DFT results

Compound & Space group & Method & Result \\
\hline
rocksalt sodium iodide & - & SevenNet-l3i5 (machine-learned potential) & cell volume (8 atoms) 279.0 Å³; volume per atom 34.88 Å³ \\
ordered Sn$_{0.75}$Si$_{0.25}$ & P-4m2, tetragonal & DFT (PBEsol) & cell volume (4 atoms) 122.8 Å³ \\
CaBi2Ta2O9 & Cmc21 & r2SCAN+rVV10 & cell volume 733.6 Å³; number of atoms in the cell 56 \\
Sc$_3$AlN$_4$ (scandium aluminum nitride) & C2/m, monoclinic & DFT (r2SCAN) & cell volume 170.3 Å³; number of formula units Z 2; volume per atom 10.64 Å³ \\
tetragonal caesium perrhenate & I4$_1$/amd, tetragonal & DFT (PBE) & cell volume 561.9 Å³; number of formula units Z 4; volume per atom 23.41 Å³ \\
Cd$_3$HgSe$_4$ (cadmium mercury selenide) & Pm-3m, cubic & DFT (LDA) & cell volume 176.1 Å³; number of formula units Z 1; volume per atom 22.01 Å³ \\
ordered InSb$_{0.5}$As$_{0.5}$ & P-4m2, tetragonal & PBE+D3(BJ) & cell volume (4 atoms) 127.8 Å³ \\
HfGeN2 & P4/mmm & SevenNet-0 (machine-learned potential) & cell volume (Z = 1) 47.36 Å³ \\